formula & space group & method & result \\
\hline
monoclinic (VO)2(SeO3)2·5H2O & C2/c, no. 15 & r²SCAN+U+rVV10 & unit cell volume (Z = 4) 1077 Å³ \\
triclinic KB2PO6 & P-1, no. 2 & DFT-HSE06 & unit cell volume 107.0 Å³; number of formula units Z 1 \\
tetragonal ordered GaP0.5As0.5 & P-4m2, no. 115 & PET-MAD-S 1.6+D3(BJ) (machine-learned potential) & unit cell volume (8 atoms) 169.1 Å³; volume per atom 21.14 Å³ \\
PbSiN2 & I-42d & DFT-HSE06 & unit cell volume (Z = 4) 215.6 Å³ \\
Zr6Ni16Si7 G-phase & - & DFT-r2SCAN & unit cell volume 1478 Å³; number of atoms in the cell 116; volume per atom 12.74 Å³ \\
tetragonal MgSc2SnN4 & I-42m, no. 121 & r²SCAN+D3(BJ) & unit cell volume 225.5 Å³; number of atoms in the cell 16 \\
hexagonal SnTiO2 & P-6, no. 174 & DFT-PBEsol & unit cell volume 168.2 Å³; number of atoms in the cell 12 \\
tetragonal Ti2Co2NiCuIn2 & P-4m2, no. 115 & DFT-PBEsol & unit cell volume (8 atoms) 110.5 Å³ \\
monoclinic ZrSi2N4 & Pm, no. 6 & DFT-PBE & unit cell volume 174.1 Å³; number of formula units Z 2; volume per atom 12.44 Å³ \\
CuAl2-type Ta2Ni & - & DFT-PBEsol & unit cell volume 182.6 Å³; number of atoms in the cell 12 \\
tetragonal BaLaTi2O6 & P4/mmm, no. 123 & DFT-HSE06 & unit cell volume (Z = 1) 123.1 Å³ \\
o-HfO2 & Pca2_1, no. 29 & SevenNet-l3i5 (machine-learned potential) & unit cell volume 135.3 Å³; number of formula units Z 4 \\
vacancy-ordered double perovskite Cs2SnBr6 & Fm-3m, no. 225 & r²SCAN+SOC & unit cell volume 1325 Å³; number of formula units Z 4 \\
monoclinic CdS2O7 & P2_1/c, no. 14 & DFT-r2SCAN & unit cell volume 662.8 Å³; number of atoms in the cell 40 \\
tetragonal TiZn12 & I4/mmm, no. 139 & DFT-r2SCAN & unit cell volume 373.4 Å³; number of formula units Z 2 \\
Mg3Cu2Sb3 & Imm2 & DFT-r2SCAN & unit cell volume 341.6 Å³; number of formula units Z 2 \\